DFT results

r2SCAN+rVV10 predicts that Mg(ClO3)2·2H2O (No. 14) has a mean Bader atomic volume of magnesium of 4.6 Å3, a mean Bader atomic volume of hydrogen of 1.9 Å3, a mean Bader atomic volume of chlorine of 10.9 Å3 and a mean Bader atomic volume of oxygen of 15.8 Å3. r2SCAN meta-GGA predicts that La2MnGa6 (No. 225) has a mean Bader atomic volume of lanthanum of 22.3 Å3, a mean Bader atomic volume of manganese of 14.9 Å3 and a mean Bader atomic volume of gallium of 20.7 Å3. r2SCAN meta-GGA predicts that Ti6GaAl5 (P2/m) has a mean Bader atomic volume of titanium of 12.8 Å3, a mean Bader atomic volume of gallium of 21.7 Å3 and a mean Bader atomic volume of aluminum of 18.7 Å3. r2SCAN meta-GGA predicts that Ca4Pd2Au3 (No. 164) has a mean Bader atomic volume of calcium of 13.7 Å3, a mean Bader atomic volume of palladium of 28.7 Å3 and a mean Bader atomic volume of gold of 28.6 Å3. r2SCAN meta-GGA predicts that Ta2NiZn3 (No. 194) has a mean Bader atomic volume of tantalum of 16.4 Å3, a mean Bader atomic volume of nickel of 13.4 Å3 and a mean Bader atomic volume of zinc of 12.7 Å3. r2SCAN+rVV10 gives MnIn2AlSe6 (No. 15) a mean Bader atomic volume of manganese of 11.8 Å3, a mean Bader atomic volume of indium of 20.6 Å3, a mean Bader atomic volume of aluminum of 5.5 Å3 and a mean Bader atomic volume of selenium of 30.8 Å3. r2SCAN meta-GGA gives Sr3Pd4Ge4 (Immm) a mean Bader atomic volume of strontium of 18.9 Å3, a mean Bader atomic volume of palladium of 23.9 Å3 and a mean Bader atomic volume of germanium of 22.5 Å3. r2SCAN meta-GGA gives SnF3 (No. 132) a mean Bader atomic volume of tin of 14.3 Å3 and a mean Bader atomic volume of fluorine of 14.8 Å3.